Task: estimate the r2SCAN result for Cu3TaO4 [I-4].
Answer: density 6.95 g/cm³, energy above competing phases 38 meV/atom and cohesive energy 5.48 eV/atom